Q: What does r2SCAN+rVV10 give for AuK₂P in Cmcm, No. 63?
A: The magnetic moment is 0.00 μB/formula unit.

Task: estimate the DFT-r2SCAN result for Mn₆Ti₂LiO₁₃ in R3̄, No. 148 (remark: another spin order may be lower).
Answer: magnetic moment 24.99 μB/formula unit

Q: What does DFT-r2SCAN give for Mo₂Ti₂CN₃ in P3m1, No. 156 (remark: doubtful; another spin order may be lower)?
A: The magnetic moment is 1.54 μB/formula unit.

Task: estimate the DFT-r2SCAN result for Ba5BiMo4O8F21 in P1.
Answer: magnetic moment 0.00 μB/formula unit

Task: estimate the r2SCAN+U result for Mo4TcO14 in R-3m.
Answer: magnetic moment 0.00 μB/formula unit

Task: estimate the DFT-r2SCAN result for SmSbO₄ in P2/c, No. 13 (remark: 4f moments left out).
Answer: magnetic moment 0.00 μB/formula unit

Task: estimate the DFT-PBEsol result for Nb2Co in I4/mmm.
Answer: magnetic moment 0.43 μB/formula unit

Task: estimate the DFT-r2SCAN result for Ti₂O in P4₂/mnm, No. 136.
Answer: magnetic moment 0.00 μB/formula unit